With r2SCAN, we obtain for triclinic Np<sub>3</sub>O<sub>12</sub>PaRb<sub>2</sub> (P1, #1) a formation energy of -3.10 eV/atom.
With r2SCAN+rVV10, we obtain for LaHfSbO5 (P2) a formation energy of -3.10 eV/atom.
Calculations on tetragonal NbSi<sub>10</sub>W<sub>4</sub> (I4/mmm, #139) with PBEsol yield a formation energy of -0.47 eV/atom.
With r2SCAN+U+rVV10, we obtain for RbTi2Br8 (P-1) a formation energy of -1.37 eV/atom.
With r2SCAN+SOC, we obtain for rhombohedral SeSn<sub>3</sub>Te<sub>2</sub> (R32, #155) a formation energy of -0.14 eV/atom.
Calculations on Ca2AlF7 (Pnma) with r2SCAN yield a formation energy of -4.09 eV/atom.
With PET-OMat-S (machine-learned potential), we obtain for cubic CuMg<sub>2</sub>Ni (Fm-3m, #225) a formation energy of -0.12 eV/atom.
With r2SCAN, we obtain for orthorhombic BaCaSb<sub>2</sub>Zn (Cmc2<sub>1</sub>, #36) a formation energy of -1.05 eV/atom.